Compound & Symmetry & Theory & Result \\
\hline
Cs$_{2}$PbS$_{2}$ & P2$_{1}$/c, monoclinic & r²SCAN+rVV10 & electron density-of-states effective mass 1.0 m₀; effective DOS N$_{c}$ (T = 300 K) 2.6e+19 cm⁻³; gap to the next-higher conduction band 0.21 eV; hole mass 3.2 m₀; density-of-states mass m$_{d}$* for holes 2.7 m₀; N$_{v}$ at room temperature 1.1e+20 cm⁻³ \\
CeMg$_{2}$H$_{7}$ & P4$_{1}$2$_{1}$2, tetragonal & r²SCAN & electron density-of-states effective mass 15 m₀; effective DOS N$_{c}$ (T = 300 K) 1.4e+21 cm⁻³; energy offset of the next same-spin conduction band 0.00 eV; separation between E$_{c}$↑ and E$_{c}$↓ 0.33 eV; hole mass 21 m₀; density-of-states mass m$_{d}$* for holes 8.1 m₀ \\
Na$_{3}$LiAg$_{4}$F$_{8}$ & C2/m, monoclinic & r²SCAN & electron density-of-states effective mass 0.63 m₀; effective DOS N$_{c}$ (T = 300 K) 1.3e+19 cm⁻³; gap to the next-higher conduction band 3.77 eV; hole mass 11 m₀; density-of-states mass m$_{d}$* for holes 15 m₀; N$_{v}$ at room temperature 1.5e+21 cm⁻³ \\
BaMn$_{2}$(PO$_{4}$)$_{2}$ & I4$_{1}$/acd, tetragonal & r²SCAN+U & electron density-of-states effective mass 0.69 m₀; effective DOS N$_{c}$ (T = 300 K) 1.5e+19 cm⁻³; energy offset of the next same-spin conduction band 0.30 eV; hole mass 3.8 m₀; density-of-states mass m$_{d}$* for holes 3.7 m₀; N$_{v}$ at room temperature 1.8e+20 cm⁻³ \\
KTbGeS$_{4}$ & P2$_{1}$, monoclinic & r²SCAN+rVV10 & electron density-of-states effective mass 2.6 m₀; effective DOS N$_{c}$ (T = 300 K) 1e+20 cm⁻³; gap to the next-higher conduction band 0.31 eV; hole mass 0.89 m₀; density-of-states mass m$_{d}$* for holes 2.1 m₀; N$_{v}$ at room temperature 7.4e+19 cm⁻³ \\
C$_{16}$H$_{10}$BrNO$_{2}$ & P-1, triclinic & r²SCAN+rVV10 & electron density-of-states effective mass 6.8 m₀; effective DOS N$_{c}$ (T = 300 K) 4.5e+20 cm⁻³; gap to the next-higher conduction band 0.12 eV; hole mass 11 m₀; density-of-states mass m$_{d}$* for holes 9.9 m₀; N$_{v}$ at room temperature 7.8e+20 cm⁻³ \\
Ca$_{2}$EuV$_{2}$O$_{8}$ & R-3m, rhombohedral & r²SCAN & electron density-of-states effective mass 2.5 m₀; effective DOS N$_{c}$ (T = 300 K) 9.9e+19 cm⁻³; energy offset of the next same-spin conduction band 0.30 eV; separation between E$_{c}$↑ and E$_{c}$↓ 0.20 eV; density-of-states mass m$_{d}$* for holes 33 m₀; N$_{v}$ at room temperature 4.7e+21 cm⁻³ \\
NaPb$_{2}$SbBr$_{8}$ & P2/m, monoclinic & r²SCAN+rVV10 & electron density-of-states effective mass 3.0 m₀; effective DOS N$_{c}$ (T = 300 K) 1.3e+20 cm⁻³; gap to the next-higher conduction band 0.00 eV; hole mass 0.83 m₀; density-of-states mass m$_{d}$* for holes 0.83 m₀; N$_{v}$ at room temperature 1.9e+19 cm⁻³ \\
Na3Bi2Cl9 & P321 & r²SCAN+rVV10 & electron density-of-states effective mass 6.1 m₀; effective DOS N$_{c}$ (T = 300 K) 3.8e+20 cm⁻³; gap to the next-higher conduction band 0.00 eV; hole mass 1.3 m₀; density-of-states mass m$_{d}$* for holes 1.4 m₀; N$_{v}$ at room temperature 4e+19 cm⁻³ \\
CsTlPdBr4 & Pmmm & r²SCAN+rVV10 & electron density-of-states effective mass 1.5 m₀; effective DOS N$_{c}$ (T = 300 K) 4.4e+19 cm⁻³; gap to the next-higher conduction band 3.11 eV; hole mass 2.9 m₀; density-of-states mass m$_{d}$* for holes 6.0 m₀; N$_{v}$ at room temperature 3.7e+20 cm⁻³ \\
Hg$_{2}$CdO$_{2}$(SeO$_{4}$) & P-1, triclinic & r²SCAN & electron density-of-states effective mass 0.43 m₀; effective DOS N$_{c}$ (T = 300 K) 7e+18 cm⁻³; gap to the next-higher conduction band 2.21 eV; hole mass 2.4 m₀; density-of-states mass m$_{d}$* for holes 2.9 m₀; N$_{v}$ at room temperature 1.2e+20 cm⁻³ \\
Cs$_{2}$AuF$_{4}$ & P4/mmm, tetragonal & r²SCAN & electron density-of-states effective mass 19 m₀; effective DOS N$_{c}$ (T = 300 K) 2.1e+21 cm⁻³; energy offset of the next same-spin conduction band 1.42 eV; density-of-states mass m$_{d}$* for holes 30 m₀; N$_{v}$ at room temperature 4.1e+21 cm⁻³; energy separation to the next valence band of the same spin 1.63 eV \\